DFT (r2SCAN) gives Heusler LiRh2Si a mean Bader effective charge QB of Li of 0.83 e, a mean Bader effective charge QB of Rh of -0.80 e and a mean Bader effective charge QB of Si of 0.77 e. DFT (r2SCAN) predicts that orthorhombic AcLiN4Zr2 in Cmcm, #63 has a mean Bader effective charge QB of Li of 0.84 e, a mean Bader effective charge QB of Ac of 2.00 e, a mean Bader effective charge QB of Zr of 2.31 e and a mean Bader effective charge QB of N of -1.86 e.